Calculated properties

We ran r2SCAN on SrNbO3 in Pm-3m and found that its unit cell volume (Z = 1) is 65.83 Å³ and its volume per atom is 13.17 Å³.

When SrAg4Ge3 in P4/mmm is calculated with r2SCAN, the unit cell volume (Z = 1) is 165.9 Å³.

When FeNbO4 in C2/m is calculated with r2SCAN+U, the unit cell volume is 307.4 Å³ and the number of atoms in the cell is 24.

We ran PET-MAD-S 1.6 (machine-learned potential) on ordered ScHf0.5Zr1.5Al3 in P1 and found that its unit cell volume is 457.9 Å³ and its number of atoms in the cell is 24.

We ran r2SCAN on Ti4PdCd in P4/mmm and found that its unit cell volume is 102.5 Å³ and its number of formula units Z is 1.

We ran r2SCAN+rVV10 on ordered K0.5Li0.5YGeS3 in R-3 and found that its unit cell volume (hexagonal axes) is 872.6 Å³ and its number of atoms in the cell is 36.

We ran r2SCAN on ThAl4 in I4/mmm and found that its unit cell volume is 202.7 Å³, its number of atoms in the cell is 10 and its volume per atom is 20.27 Å³.

We ran rev-vdW-DF2 on portlandite CaH2O2 and found that its unit cell volume is 53.53 Å³ and its number of atoms in the cell is 5.

We ran PBEsol on Dy2SiTe in R3m and found that its unit cell volume (hexagonal axes) is 1246 Å³ and its number of atoms in the cell is 48.

We ran LDA on CdGe2Br6 in C2/m and found that its unit cell volume is 492.8 Å³ and its number of formula units Z is 2.

When Mg2ZnCdO4 in I-4 is calculated with PBEsol, the unit cell volume is 204.6 Å³, the number of formula units Z is 2 and the volume per atom is 12.79 Å³.

When AgFeZrF7 in Cmcm is calculated with PBE+U, the unit cell volume (40 atoms) is 582.4 Å³.

When MgIrB in P6222 is calculated with r2SCAN, the unit cell volume is 232.7 Å³, the number of formula units Z is 6 and the volume per atom is 12.93 Å³.

When TiFe5Si2 in P4/mmm is calculated with r2SCAN, the unit cell volume (Z = 1) is 87.44 Å³.

When CoPtFe5 in R3m is calculated with EAM (force field), the unit cell volume (hexagonal axes) is 250.5 Å³, the number of formula units Z is 3 and the volume per atom is 11.93 Å³.

When CdZn2Se3 in P31m is calculated with PET-OMat-S (machine-learned potential), the unit cell volume (12 atoms) is 307.5 Å³.

When HfZr4Ta2N7 in C2/m is calculated with PBE, the unit cell volume (Z = 2) is 325.8 Å³.

When scheelite-type TbAsO4 is calculated with PBE, the unit cell volume is 291.1 Å³ and the number of atoms in the cell is 24.

When Ba4Y3F17 in P1 is calculated with r2SCAN, the unit cell volume is 717.6 Å³ and the number of atoms in the cell is 48.

We ran PET-OMat-S (machine-learned potential) on RhCu2 in I4/mmm and found that its unit cell volume (6 atoms) is 76.11 Å³.

When MgCd4S3Se2 in Cm is calculated with SevenNet-0 (machine-learned potential), the unit cell volume is 430.5 Å³, the number of formula units Z is 2 and the volume per atom is 21.53 Å³.

We ran r2SCAN on TaNb10 in C2/m and found that its unit cell volume is 395.5 Å³ and its number of atoms in the cell is 22.

We ran r2SCAN on Li4NbO4 in I4/m and found that its unit cell volume is 190.3 Å³, its number of formula units Z is 2 and its volume per atom is 10.57 Å³.

We ran PBEsol on Pr2SnPb2 in P4/mbm and found that its unit cell volume (10 atoms) is 297.7 Å³ and its volume per atom is 29.77 Å³.